First-principles data

Pt4I3Br5 in P1 | DFT (r2SCAN) | effective mass of electrons: 0.90 m_0
Co2NiRh3 in Cmmm | r²SCAN+SOC | orbital magnetic moment of nickel with spins along c: 0.062 μ_B | Ni orbital moment for magnetization along the a axis: 0.055 μ_B
N2 O1 Zr2 in P1 | DFT (r2SCAN) | average QTAIM atomic volume of Zr: 10.9 Å^3 | average QTAIM atomic volume of O: 13.7 Å^3 | average QTAIM atomic volume of N: 14.9 Å^3
ordered W0.5Mo0.5Te0.5Se1.5 in P3m1 | r²SCAN+rVV10 | m* of holes parallel to the (001) plane: 0.61 m_0
Ba5 Sb4 in Cmce | r²SCAN and r²SCAN+rVV10 | electronic contribution to the dielectric constant: 9.68 | ε_ionic: 8.86 | RI: 3.11 | birefringence Δn: 0.004 | reflectivity below the band gap: 0.264 | αel: 65.0 Å³ per formula unit
Sn1 Ti3 Zn2 in Cmmm | DFT (r2SCAN) | calculated band gap: 0.0 eV
Hf1 Mg1 Zn2 in R3m | DFT (r2SCAN) | largest local moment: 0.60 μ_B | net magnetization: 0.05 T | modulus of the electron spin polarization P(EF): 12 % | ferromagnetic stabilization energy relative to the lowest competing magnetic order: 8 meV per magnetic atom
La2 Ni3 Si2 in P2_1/c | DFT (r2SCAN) | N_5d(EF) of La in states/(eV·La atom): 0.74 | N_4f(EF) of La in states/(eV·La atom): 0.070 | N_3d(EF) of Ni in states/(eV·Ni atom): 0.40 | N_3p(EF) of Si in states/(eV·Si atom): 0.28
Ca2 Cu1 Sr1 in Cmcm | DFT (r2SCAN) | stiffness matrix element C44: 0.4 GPa | stiffness matrix element C55: 13.5 GPa | stiffness matrix element C66: 11.0 GPa
N1 Ta1 Zr1 in P4/nmm | PBEsol+SOC | temperature coefficient of resistance (TCR) at 300 K: 0.41 % per K | ρ(77 K): 2.5 μΩ cm | 8 nm wire resistivity at 300 K along the best of three axes: 31 μΩ cm | current-weighted electron mean free path at 300 K: 6.4 nm | Drude lifetime τD at T = 300 K: 8.9 fs | electronic thermal conductivity from the Wiedemann–Franz law at 300 K: 34 W m-1 K-1
C2H2KN5O2 in P2_1/c | r²SCAN+rVV10 | K 3p PDOS per atom integrated over occupied states: 6.0 | mean energy of the filled potassium 3p states measured from the valence band edge: -10.88 eV | C 2p PDOS per atom integrated over occupied states: 2.6 | mean energy of the filled carbon 2p states measured from the valence band edge: -5.03 eV | O 2p PDOS per atom integrated over occupied states: 4.5 | mean energy of the filled oxygen 2p states measured from the valence band edge: -2.68 eV
As1 Ca2 Cl1 in R-3m | r²SCAN+rVV10 | formation energy per atom: -1.9 eV per atom
Mg2 O12 Si5 in C222 | DFT (r2SCAN) | electronic contribution to the dielectric constant: 2.28 | lowest optical phonon frequency ω_opt(Γ): -57 1/cm | wavenumber of the highest vibrational mode at the Brillouin zone center with TO–LO splitting: 1230 1/cm
K2BaNpO5 in Immm | r²SCAN+U | net magnetization: 0.0 μB per atom
PbAl2O4 in Ama2, at 300 K | DFT (r2SCAN) | lattice thermal conductivity κL in the a direction: 2.1 W m-1 K-1 | phonon thermal conductivity along b: 2.8 W m-1 K-1 | phonon thermal conductivity parallel to c: 2.1 W m-1 K-1
Ge1 Mg2 O4 in Pnma | DFT (r2SCAN) | avg. on-site spring constant k of Mg: 164 N/m | avg. on-site spring constant k of Ge: 616 N/m | avg. on-site spring constant k of O: 253 N/m
ZrC5H5Br3 in P-1 | r²SCAN+rVV10 | shortest C–H distance: 1.08 Å | shortest Zr–C distance: 2.49 Å | shortest Zr–Br distance: 2.60 Å
CaMn2SnO6 in R3, Cd substituting for Mn (site 2 of 2), 1 in 8 | HISS | calculated largest Eg near the Fermi energy: 2.822 eV | calculated energy gap between occupied and unoccupied states: 2.822 eV | net magnetic moment of the simulation cell (spin only): 27 μ_B | maximum site-projected spin moment: 4.367 μ_B
Cu1 Fe1 O3 S1 Sr2 in P4/nmm | DFT (r2SCAN) | avg. on-site spring constant k of Sr: 112 N/m | avg. on-site spring constant k of Cu: 39 N/m | avg. on-site spring constant k of Fe: 271 N/m | avg. on-site spring constant k of O: 150 N/m | avg. on-site spring constant k of S: 102 N/m
ZrTi4Mn5 in P4/mmm | DFT (r2SCAN) | volume: 15 A^3/atom
Hg5 Se5 Te1 Zn1 in P3 | OFR2 | formation energy per atom: -0.3 eV per atom
BaMgAsF in P4/nmm, La on Ba's site, in the growth that favours it most | r²SCAN with HSE06 band edges (remark: further charges may be stable) | formation energy with the Fermi level at midgap: -0.12 eV
GeTa2O6 in Cc, F on O's site, site 4a at 0.42 0.42 0.08 | r²SCAN with HSE06 band edges (remark: further charges may be stable) | (+1/0) donor level above the valence band: 2.85 eV | (+1/0) donor level below the conduction band: 0.45 eV
Ag1 Ga1 Mg2 S4 in I-42m, sulfur monovacancy | hybrid DFT (HSE06) | (+2/0) transition level above the valence band: 1.34 eV | (+2/0) transition level below the conduction band: 1.93 eV | (0/-1) acceptor level above the valence band: 3.12 eV | (0/-1) acceptor level below the conduction band: 0.15 eV
monoclinic InSe in C2/m, N on Se's site | r²SCAN+rVV10 with HSE06 band edges | unpaired-spin count for q = 0: 1 | unpaired-spin count for q = -1: 0.00
O9 V3 Y2 in P2_1 | r²SCAN+U | effective DOS Nv (T = 300 K): 8.9e+20 cm^-3 | E(VB) − E(VB−1) in the spin channel of the valence-band maximum: 0.00 eV | separation of the valence-band edges of the two spin channels: 1.69 eV
BaCu5In in I-4m2 | DFT (r2SCAN) | Vzz at the Ba nucleus: -6.94 ×10²¹ V/m² | (Vxx − Vyy)/Vzz at the Ba site: 0.00 | Ba quadrupolar coupling constant CQ (absolute value): 39.6 MHz | frequency of the uppermost Ba NQR line: 19.8 MHz | Vzz at the In nucleus: -0.65 ×10²¹ V/m² | (Vxx − Vyy)/Vzz at the In site: 0.00
F6 Sb1 Tl1 in R-3m | r²SCAN+rVV10 | volume: 16 A^3/atom
Ba7 Mg1 in Fm-3m | DFT (r2SCAN) | calculated band gap: 0.0 eV
Mg2Sn2AsP3 in C2 | hybrid DFT (HSE06) | calculated band gap: 1.9 eV
P1 Ru1 S1 in P2_1/c | DFT (r2SCAN) | pressure coefficient dω/dp of the highest optical phonon: 3.6 cm-1/GPa | Grüneisen parameter of the highest-frequency mode: 1.37 | minimum Grüneisen coefficient of vibrational modes with wavenumbers of at least 50 cm-1: 0.63 | bulk modulus (K): 184 GPa
ordered NaAl0.5Ga0.5S1.5Te0.5 in P1 | MACE-MPA-0 (machine-learned potential) | volume: 26 A^3/atom